Computed values

orthorhombic NdRhO3 (100)/rhombohedral Al2O3 (11-23) interface | r²SCAN+rVV10 | separation work: 1.97 J/m² | smallest cross-interface atomic separation: 1.75 Å | interface dipole potential: -0.534 eV
C15 YRh2 (100)/tetragonal K2MgH4 (001) interface | r²SCAN+rVV10 (remark: this method failed a lab check: work of separation) | separation work: 0.94 J/m²
cubic RhSi (100)/tetragonal PrOI (001) interface | r²SCAN+rVV10 (remark: this method failed a lab check: work of separation) | separation work: 0.374 J/m²
Ag (001) on an anatase-structured TiO2 (101) substrate | r²SCAN+rVV10 (remark: this method failed a lab check: a work of adhesion's change between two substrates) | ideal work of separation (W_sep): 0.670 J/m² | work of adhesion Wad (at most 2γ_metal): 0.668 J/m² | contact angle: 119 °
hexagonal NiAs (10-10)/tetragonal AgAlS2 (101) interface | r²SCAN+rVV10 (remark: this method failed a lab check: work of separation) | separation work: 0.83 J/m²
Pm-3m TmTl(110) on P-4m2 CdZnTe2(100) [zincblende (110)] | r²SCAN+rVV10 (remark: this method failed a lab check: work of separation) | separation work: 1.07 J/m²
cubic Ca3BiN (110)/cubic SrF2 (110) interface | r²SCAN+rVV10 | separation work: 0.823 J/m² | smallest cross-interface atomic separation: 2.19 Å | interface dipole potential: 0.867 eV
P63/mmc TaS2(0001) on Fm-3m ZrN(100) | r²SCAN+rVV10 | separation work: 2.02 J/m² | smallest cross-interface atomic separation: 2.63 Å | contact potential across the interface: 3.94 eV
C49 ZrSi2 (021)/orthorhombic BaZnF4 (010) interface | r²SCAN+rVV10 (remark: this method failed a lab check: work of separation) | separation work: 0.364 J/m²
orthorhombic ZnSiN2 (010)/hexagonal AlN (11-20) interface, coincidence cell 2 | r²SCAN+rVV10 | separation work: 4.96 J/m² | smallest cross-interface atomic separation: 1.78 Å | interface dipole potential: 0.842 eV
P-31m Ta2N(10-10) on Pmn21 WTe2(001) | r²SCAN+rVV10 | separation work: 1.41 J/m² | smallest cross-interface atomic separation: 2.75 Å | contact potential across the interface: -0.370 eV
stannite Cu2CdGeTe4 (001)/rock-salt MgO (100) interface | r²SCAN+rVV10 | separation work: 0.408 J/m² | smallest cross-interface atomic separation: 2.03 Å | interface dipole potential: 0.626 eV
cubic Ni3Ge (100)/hexagonal ZnO (10-10) interface | r²SCAN+rVV10 (remark: this method failed a lab check: work of separation) | separation work: 2.27 J/m²
Ama2 Sr2GeSe4(010) on Fm-3m K2S(110) | r²SCAN+rVV10 | separation work: 0.476 J/m² | smallest cross-interface atomic separation: 2.79 Å | interface dipole potential: -0.161 eV
tetragonal ZnSnAs2 (100)/orthorhombic As2O5 (100) interface | r²SCAN+rVV10 | separation work: 1.41 J/m² | smallest cross-interface atomic separation: 1.72 Å | interface dipole potential: -1.25 eV
cubic YZn (110)/cubic LaMg2 (110) interface | r²SCAN+rVV10 | separation work: 2.02 J/m² | smallest cross-interface atomic separation: 2.93 Å | contact potential across the interface: 0.58 eV
cubic CsPbF3 (100)/cubic Si (100) interface, coincidence cell 2 | r²SCAN+rVV10 | separation work: 0.587 J/m² | smallest cross-interface atomic separation: 1.68 Å | interface dipole potential: -2.40 eV
zircon-type GdVO4 (100)/wurtz-stannite AgCd2GaS4 (100) interface | r²SCAN+rVV10 | separation work: 0.59 J/m² | smallest cross-interface atomic separation: 2.28 Å | interface dipole potential: -0.29 eV
Fm-3m TaN(100) on Fm-3m SrO(100) | r²SCAN+rVV10 (remark: this method failed a lab check: work of separation) | separation work: 1.53 J/m²
hexagonal Ti (10-10)/ZrSi2-type HfGe2 (001) interface | r²SCAN+rVV10 | separation work: 3.62 J/m² | smallest cross-interface atomic separation: 2.49 Å | contact potential across the interface: -0.287 eV
I41/amd Sn(101) on Pm-3n Nb3Au(110) | r²SCAN+rVV10 | separation work: 3.34 J/m² | smallest cross-interface atomic separation: 2.81 Å | contact potential across the interface: 0.327 eV
P21/c NdS2(100) on Fm-3m CrN(100) | r²SCAN+rVV10 | separation work: 0.89 J/m² | smallest cross-interface atomic separation: 2.49 Å | interface dipole potential: 0.46 eV
hexagonal Cr2AlC (0001)/trigonal La2O3 (0001) interface | r²SCAN+rVV10 (remark: this method failed a lab check: work of separation) | separation work: 2.02 J/m²
cubic TiRu (100)/rhombohedral KPrTe2 (10-14) interface | r²SCAN+rVV10 (remark: this method failed a lab check: work of separation) | separation work: 1.66 J/m²